Computed values

AgBi2O4Rb [C2, #5]
functional: GGA-PBE
mean distance d_avg of the 6 nearest atoms from the Ag site: 2.934 angstrom